Calculated properties

Formula	Space group	Functional	Unit cell volume [Å³]	Number of atoms in the cell
InAuPt2	#123	optB86b-vdW	67.47	4